[r2SCAN meta-GGA] cubic cesium rubidium gallium fluoride Cs2RbGaF6 [Fm-3m, #225], (110) surface plane, 6.5 Å film: surface ionization energy = 7.06 eV
[r2SCAN meta-GGA] tetragonal intermetallic Sr2CaAu2 [P4/mbm, #127]: volume = 30.6 Å³ per atom
[r2SCAN meta-GGA] monoclinic Ba2Ga2SiO7 [P2_1, #4] (remark: signs depend on the cell's orientation): ions' part of the Pockels coefficient (r32) = 0.37 pm/V, ions' part of the Pockels coefficient (r52) = 0.35 pm/V, ions' part of the Pockels coefficient (r63) = 0.34 pm/V, ions' part of the Pockels coefficient (r41) = -0.16 pm/V, ions' part of the Pockels coefficient (r22) = -0.24 pm/V, ions' part of the Pockels coefficient (r61) = 0.03 pm/V
[r2SCAN meta-GGA] tetragonal intermetallic Ti2Nb5 [I4/mmm, #139]: nearest neighbours (Nb–Nb) = 2.83 Å, nearest neighbours (Ti–Nb) = 2.84 Å